DFT results

Calculations on Pt2Cu3Ga intermetallic [C2/c] with r2SCAN meta-GGA yield an energy above hull of 80 meV/atom, a cohesive energy of 4.60 eV/atom, a states at Fermi level of 0.27 per eV per atom, an unenhanced Sommerfeld coefficient of 3.84 mJ/(mol K²), a density of 13.58 g/cm³ and a formation energy with spin-orbit coupling of -0.266 eV/atom.